HSE06 run on YAgSeS (P3m1, No. 156), (3,3) superlattice finished: calculated bandgap = 2.68 eV
r2SCAN run on zinc scandium chromium sulfide (ZnScCrS4) (Imma, No. 74), (110) facet, half a plane of Zn termination above S, from the bulk band edges finished: surface ionisation energy = 5.99 eV
r2SCAN run on Hg3OCl4 (P213, No. 198) finished: G = 7.7 GPa, elastic modulus = 20.6 GPa, Poisson's ratio (μ) = 0.34, mass density = 6.24 g/cm3, hydrostatic bulk modulus = 21.8 GPa, A^U = 0.56
r²SCAN+rVV10 run on rubidium calcium uranium selenide (Rb2CaUSe4) (P2/m, No. 10) finished: calcium electric field gradient (V_zz) = 0.76 ×10²¹ V/m², η_Q(Ca) = 0.34, Ca NQCC (absolute value) = 0.750 MHz, highest ν_NQR(Ca) = 0.159 MHz